Computed values

crystal	symmetry	system	theory	result
hexagonal Mo-Ru compound MoRu	P-6m2	(11-20) slab, thickness t = 8.2 Å	PBE	electronic density of states near the Fermi level (within about 0.2 eV) 0.973 states/eV per atom
trigonal lanthanum aluminum germanide LaAl2Ge2	P-3m1	-	PBEsol	electronic density of states near the Fermi level (within about 0.2 eV) 0.371 states/eV per atom; direction-averaged Drude plasma frequency 4.370 eV; intraband plasma frequency ωp (E ∥ ab) 5.150 eV; orientation-averaged ρλ product 17.94 10⁻¹⁶ Ω m²; resistivity–mean free path product in the basal plane 13.27 10⁻¹⁶ Ω m²
hexagonal Pd-Ag-Sn compound Pd2AgSn	P-6m2	at the lattice parameters of Au2AgSn	vdW-DF-cx	electronic density of states near the Fermi level (within about 0.2 eV) 0.371 states/eV per atom; mean magnitude of the group velocity on the Fermi surface 6.573 10⁵ m/s
hcp Mg	-	(10-10) biaxial strain, ε = +4.5%	LDA	electronic density of states near the Fermi level (within about 0.2 eV) 0.432 states/eV per atom; mean magnitude of the group velocity on the Fermi surface 9.977 10⁵ m/s; direction-averaged Drude plasma frequency 8.113 eV; orientation-averaged ρλ product 9.140 10⁻¹⁶ Ω m²